First-principles data

rhombohedral Ti$_{2}$MnNiO$_{6}$ (R3) / r²SCAN+U / Pugh's ductility index (B/G): 2.32 / longitudinal elastic wave velocity (v$_{l}$): 7.83 km s⁻¹ / transverse speed of sound: 4.10 km s⁻¹ / average sound velocity: 4.58 km s⁻¹ / characteristic Debye temperature Θ: 623 K / minimum lattice thermal conductivity κ$_{min}$: 1.9 W/m·K
Li5Pt2H9 (I4/mcm) / r2SCAN meta-GGA / Pugh's ductility index (B/G): 2.21 / longitudinal elastic wave velocity (v$_{l}$): 3.60 km s⁻¹ / transverse speed of sound: 1.91 km s⁻¹ / average sound velocity: 2.14 km s⁻¹ / characteristic Debye temperature Θ: 304 K / minimum lattice thermal conductivity κ$_{min}$: 0.94 W/m·K
monoclinic FeMg$_{3}$Si$_{2}$O$_{8}$ (P2$_{1}$/c) / r²SCAN+U / Pugh's ductility index (B/G): 1.76 / longitudinal elastic wave velocity (v$_{l}$): 8.15 km s⁻¹ / transverse speed of sound: 4.63 km s⁻¹ / average sound velocity: 5.15 km s⁻¹ / characteristic Debye temperature Θ: 700 K / minimum lattice thermal conductivity κ$_{min}$: 2.0 W/m·K
Y2CoIrSi4 (Amm2) / r2SCAN meta-GGA (remark: metallic, and in good metals electrons carry most of the heat) / Pugh's ductility index (B/G): 2.41 / longitudinal elastic wave velocity (v$_{l}$): 5.65 km s⁻¹ / transverse speed of sound: 2.92 km s⁻¹ / average sound velocity: 3.27 km s⁻¹ / characteristic Debye temperature Θ: 378 K / minimum lattice thermal conductivity κ$_{min}$: 0.97 W/m·K
monoclinic Zn$_{11}$CuHf (C2/m) / r2SCAN meta-GGA (remark: metallic, and in good metals electrons carry most of the heat) / Pugh's ductility index (B/G): 1.72 / longitudinal elastic wave velocity (v$_{l}$): 4.82 km s⁻¹ / transverse speed of sound: 2.76 km s⁻¹ / average sound velocity: 3.07 km s⁻¹ / characteristic Debye temperature Θ: 377 K / minimum lattice thermal conductivity κ$_{min}$: 0.98 W/m·K
orthorhombic ScPdBaSe$_{3}$ (Pnma) / r²SCAN+rVV10 (remark: metallic, and in good metals electrons carry most of the heat) / Pugh's ductility index (B/G): 1.97 / longitudinal elastic wave velocity (v$_{l}$): 3.86 km s⁻¹ / transverse speed of sound: 2.12 km s⁻¹ / average sound velocity: 2.37 km s⁻¹ / characteristic Debye temperature Θ: 242 K / minimum lattice thermal conductivity κ$_{min}$: 0.53 W/m·K
tetragonal Mn$_{4}$YBaP$_{4}$ (P4/mmm) / r2SCAN meta-GGA (remark: metallic, and in good metals electrons carry most of the heat) / Pugh's ductility index (B/G): 1.46 / longitudinal elastic wave velocity (v$_{l}$): 4.81 km s⁻¹ / transverse speed of sound: 2.88 km s⁻¹ / average sound velocity: 3.18 km s⁻¹ / characteristic Debye temperature Θ: 359 K / minimum lattice thermal conductivity κ$_{min}$: 0.84 W/m·K
Y5SeS4 (C2/m) / r2SCAN meta-GGA (remark: metallic, and in good metals electrons carry most of the heat) / Pugh's ductility index (B/G): 2.05 / longitudinal elastic wave velocity (v$_{l}$): 5.61 km s⁻¹ / transverse speed of sound: 3.05 km s⁻¹ / average sound velocity: 3.40 km s⁻¹ / characteristic Debye temperature Θ: 363 K / minimum lattice thermal conductivity κ$_{min}$: 0.84 W/m·K
orthorhombic FeTa$_{3}$B$_{7}$ (Cmcm) / r2SCAN meta-GGA (remark: metallic, and in good metals electrons carry most of the heat) / Pugh's ductility index (B/G): 1.45 / longitudinal elastic wave velocity (v$_{l}$): 7.26 km s⁻¹ / transverse speed of sound: 4.35 km s⁻¹ / average sound velocity: 4.81 km s⁻¹ / characteristic Debye temperature Θ: 690 K / minimum lattice thermal conductivity κ$_{min}$: 2.1 W/m·K
triclinic C$_{26}$H$_{40}$P$_{2}$ (P-1) / r²SCAN+rVV10 / Pugh's ductility index (B/G): 2.17 / longitudinal elastic wave velocity (v$_{l}$): 3.84 km s⁻¹ / transverse speed of sound: 2.05 km s⁻¹ / average sound velocity: 2.29 km s⁻¹ / characteristic Debye temperature Θ: 334 K / minimum lattice thermal conductivity κ$_{min}$: 1.1 W/m·K
orthorhombic Al$_{5}$Rh$_{2}$Sr (Immm) / r2SCAN meta-GGA (remark: metallic, and in good metals electrons carry most of the heat) / Pugh's ductility index (B/G): 1.89 / longitudinal elastic wave velocity (v$_{l}$): 5.20 km s⁻¹ / transverse speed of sound: 2.90 km s⁻¹ / average sound velocity: 3.23 km s⁻¹ / characteristic Debye temperature Θ: 363 K / minimum lattice thermal conductivity κ$_{min}$: 0.87 W/m·K
tetragonal In$_{3}$CuP$_{2}$S$_{2}$ (P-4m2) / r2SCAN meta-GGA / Pugh's ductility index (B/G): 2.35 / longitudinal elastic wave velocity (v$_{l}$): 4.82 km s⁻¹ / transverse speed of sound: 2.51 km s⁻¹ / average sound velocity: 2.81 km s⁻¹ / characteristic Debye temperature Θ: 292 K / minimum lattice thermal conductivity κ$_{min}$: 0.67 W/m·K
hexagonal Sn$_{2}$Pd$_{4}$LaSr (P-6m2) / r2SCAN meta-GGA (remark: metallic, and in good metals electrons carry most of the heat) / Pugh's ductility index (B/G): 2.24 / longitudinal elastic wave velocity (v$_{l}$): 3.60 km s⁻¹ / transverse speed of sound: 1.90 km s⁻¹ / average sound velocity: 2.13 km s⁻¹ / characteristic Debye temperature Θ: 222 K / minimum lattice thermal conductivity κ$_{min}$: 0.51 W/m·K
tetragonal PtMg$_{2}$BaGe (I4mm) / r2SCAN meta-GGA (remark: metallic, and in good metals electrons carry most of the heat) / Pugh's ductility index (B/G): 2.27 / longitudinal elastic wave velocity (v$_{l}$): 3.81 km s⁻¹ / transverse speed of sound: 2.01 km s⁻¹ / average sound velocity: 2.24 km s⁻¹ / characteristic Debye temperature Θ: 233 K / minimum lattice thermal conductivity κ$_{min}$: 0.53 W/m·K
tetragonal RhNiLaSbP (P4/nmm) / r2SCAN meta-GGA (remark: metallic, and in good metals electrons carry most of the heat) / Pugh's ductility index (B/G): 2.13 / longitudinal elastic wave velocity (v$_{l}$): 5.00 km s⁻¹ / transverse speed of sound: 2.69 km s⁻¹ / average sound velocity: 3.00 km s⁻¹ / characteristic Debye temperature Θ: 338 K / minimum lattice thermal conductivity κ$_{min}$: 0.82 W/m·K
triclinic CoNiO$_{3}$ (P-1) / r²SCAN+U / Pugh's ductility index (B/G): 1.92 / longitudinal elastic wave velocity (v$_{l}$): 7.64 km s⁻¹ / transverse speed of sound: 4.24 km s⁻¹ / average sound velocity: 4.72 km s⁻¹ / characteristic Debye temperature Θ: 672 K / minimum lattice thermal conductivity κ$_{min}$: 2.1 W/m·K